YTh3C2As2 in R3m by r²SCAN => magnetic moment 0.00 μB per formula unit
Sr4Ti4O11 in Amm2 by r²SCAN (remark: the magnetic order is undecided) => total magnetization per formula unit 1.89 Bohr magnetons
FeCo₂Zn in Fm3̄m by GGA-PBE => magnetic moment 4.91 μB per formula unit
Zr₃Cu₂Zn in Cmmm by r²SCAN => total magnetization per formula unit 1.67 Bohr magnetons